Computed values

GdAu2Pb (Fm-3m) was studied in PET-OMat-S (machine-learned potential), where its unit-cell volume (Z = 4) equals 372.2 Å³ and its volume per atom equals 23.26 Å³. ZrAg (Pm-3m) was studied in DFT (LDA), where its cell volume V (Z = 1) equals 37.99 Å³ and its volume per atom equals 18.99 Å³. Within revPBE, CaF2 (No. 225) is found to have a unit cell volume of 174.4 Å³, a number of atoms in the cell of 12 and a volume per atom of 14.53 Å³. Within DFT-PBEsol, NiRhAl2 (No. 44) is found to have a cell volume of 104.6 Å³ and a number of formula units Z of 2. Within MACE-MPA-0 (machine-learned potential), Ni3Zn2Sn (No. 164) is found to have a volume of the conventional unit cell (6 atoms) of 79.90 Å³. GaBAs2 (No. 8) was studied in DFT-r2SCAN, where its unit-cell volume equals 577.3 Å³, its number of atoms in the cell equals 32 and its volume per atom equals 18.04 Å³. Within PET-MAD-S 1.6 (machine-learned potential), Cs4SeS4 (P-43m) is found to have a volume of the conventional unit cell (9 atoms) of 340.1 Å³. trirutile Cr2WO6 was studied in DFT-HSE06, where its unit cell volume (Z = 2) equals 185.6 Å³ and its volume per atom equals 10.31 Å³. Within DFT-PBE, LaIrGe3 (No. 107) is found to have a volume of the conventional unit cell of 203.6 Å³ and a number of atoms in the cell of 10. MgZnC (No. 131) was studied in DFT-PBEsol, where its unit cell volume (Z = 2) equals 72.85 Å³ and its volume per atom equals 12.14 Å³. MnFe3 (No. 25) was studied in PW91, where its unit cell volume (4 atoms) equals 41.13 Å³ and its volume per atom equals 10.28 Å³. α-NbO2 (No. 88) was studied in DFT-r2SCAN, where its cell volume V (96 atoms) equals 1129 Å³ and its volume per atom equals 11.76 Å³. Within DFT-r2SCAN, Gd2Pt12B5 (No. 1) is found to have a conventional cell volume (Z = 1) of 279.7 Å³ and a volume per atom of 14.72 Å³. CoCu (No. 5) was studied in DFT-PBEsol, where its cell volume V (Z = 8) equals 174.0 Å³. CaCe2RhPt2Pb3 (No. 38) was studied in DFT-r2SCAN, where its unit cell volume equals 423.5 Å³ and its number of atoms in the cell equals 18. Ta2O5 (No. 59) was studied in r2SCAN+rVV10, where its cell volume equals 192.3 Å³ and its number of atoms in the cell equals 14. ThIr2Be2 (I4/mmm) was studied in DFT-PBEsol, where its volume of the unit cell (Z = 2) equals 151.6 Å³. Within HISS+SOC, ordered Cd0.6Mg0.4Se0.8Te0.2 (No. 160) is found to have a unit cell volume (hexagonal axes) of 864.5 Å³, a number of atoms in the cell of 30 and a volume per atom of 28.82 Å³. Zr6AlGaP (P-6) was studied in HISS, where its conventional cell volume equals 180.6 Å³ and its number of formula units Z equals 1. Within DFT-PBE, HfZrVN3 (No. 156) (remark: doubtful) is found to have a cell volume V of 65.46 Å³ and a number of formula units Z of 1. HfVN2F2 (No. 6) was studied in DFT-PBEsol, where its cell volume V equals 73.01 Å³ and its number of atoms in the cell equals 6. V3GeO8 (No. 71) was studied in DFT-r2SCAN, where its unit cell volume equals 233.0 Å³, its number of atoms in the cell equals 24 and its volume per atom equals 9.710 Å³. La8AsP3Se4 (No. 5) was studied in PET-OMAD-S (machine-learned potential), where its volume of the unit cell equals 880.2 Å³ and its number of atoms in the cell equals 32. ZnGeO3 (No. 11) was studied in r2SCAN+D3(BJ), where its volume of the conventional unit cell equals 119.4 Å³ and its number of formula units Z equals 2.